{"compound": "monoclinic SrNiO3", "space_group": "C2/m", "system": "temperature: 300", "method": "r²SCAN+U+rVV10", "phonon thermal conductivity κph in the direction where it is highest, from the Boltzmann equation with r2SCAN+U at 300 K [W/(m K)]": 3.57, "average lattice thermal conductivity of the isotopically pure crystal at 300 K (BTE, r2SCAN+U) [W/(m K)]": 2.94, "relative weight of four-phonon processes in the scattering of heat-conducting phonons at 300 K (r2SCAN+U Boltzmann transport) [%]": 14.1, "phonon mean free path at 50% cumulative lattice thermal conductivity at 300 K (BTE, r2SCAN+U) [nm]": 18.9, "a-axis lattice thermal conductivity κ_lat at 300 K (r2SCAN+U, phonon BTE) [W/(m K)]": 2.68, "lattice thermal conductivity along the b axis at 300 K (BTE, r2SCAN+U) [W/(m K)]": 2.55}